Computed values

Formula	Space group	Theory	Remark	Result
orthorhombic intermetallic Zr2NbCo2	Immm	HSE06 hybrid DFT	-	cell volume V (Z = 2) 166.3 Å³
cubic potassium mercury bismuth fluoride (K2HgBiF6)	Fm-3m	DFT (PBEsol)	-	cell volume V 841.4 Å³; number of atoms in the cell 40
cubic cesium rhenium chloride (Cs2ReCl6)	Fm-3m	HSE06 hybrid DFT	-	cell volume V 1164 Å³; number of atoms in the cell 36
Na2ZnCoF7	Ima2	PBE+U	-	cell volume V (Z = 4) 576.0 Å³
MnCo4	I4/m	DFT (PBEsol)	doubtful	cell volume V (10 atoms) 102.8 Å³; volume per atom 10.28 Å³
orthorhombic intermetallic HfZn16	Cmcm	r2SCAN meta-GGA	-	cell volume V 1007 Å³; number of formula units Z 4; volume per atom 14.81 Å³
trigonal Nb2TeSe3	P3m1	r2SCAN+rVV10	-	cell volume V 141.9 Å³; number of formula units Z 1
La6AlTe2	P-62m	r2SCAN+D3(BJ)-ATM	-	cell volume V 288.1 Å³; number of atoms in the cell 9
cubic intermetallic NbMo	Pm-3m	PET-OMat-S (machine-learned potential)	-	cell volume V (2 atoms) 33.85 Å³; volume per atom 16.93 Å³
W2Ge3	I4/mmm	PET-OMat-S (machine-learned potential)	-	cell volume V 154.8 Å³; number of atoms in the cell 10
A15 V3Al	-	r2SCAN meta-GGA	-	cell volume V (8 atoms) 109.6 Å³
LaAl2N3	Cmc21	HSE06 hybrid DFT	-	cell volume V (Z = 4) 314.9 Å³
monoclinic CaNi7Ge12O32	Cm	r2SCAN+U	-	cell volume V 1083 Å³; number of formula units Z 2
B2 ZrCo	-	r2SCAN+D3	-	cell volume V 32.50 Å³; number of formula units Z 1
cubic scandium carbide (Sc4C3)	I-43d	r2SCAN+rVV10	-	cell volume V 370.4 Å³; number of atoms in the cell 28; volume per atom 13.23 Å³
trigonal cobalt gallium germanide (Co2GaGe2)	P-3m1	vdW-DF-cx	-	cell volume V (5 atoms) 67.14 Å³; volume per atom 13.43 Å³
tetragonal intermetallic CoNi4Al5	P4/mmm	OFR2	-	cell volume V 115.8 Å³; number of formula units Z 1
cubic intermetallic NbCu3	Fm-3m	DFT (PBEsol)	-	cell volume V 207.2 Å³; number of atoms in the cell 16
orthorhombic niobium sulfide (Nb3S4)	Pnnm	r2SCAN+rVV10	-	cell volume V 245.0 Å³; number of formula units Z 2; volume per atom 17.50 Å³
MnAu5In	Cm	r2SCAN meta-GGA	-	cell volume V (14 atoms) 250.3 Å³; volume per atom 17.88 Å³
tetragonal zinc aluminum selenide (ZnAl2Se4)	I-42m	r2SCAN meta-GGA	-	cell volume V 336.2 Å³; number of atoms in the cell 14
tetragonal LiCoGeO4	P4122	r2SCAN+U	-	cell volume V (28 atoms) 260.7 Å³; volume per atom 9.310 Å³
rhombohedral Ti7CN6	R-3m	DFT (PBEsol)	-	cell volume V (hexagonal axes) 393.7 Å³; number of formula units Z 3; volume per atom 9.373 Å³
tetragonal calcium zinc silicide (CaZn2Si2)	I4/mmm	r2SCAN+D3(BJ)-ATM	-	cell volume V 176.2 Å³; number of atoms in the cell 10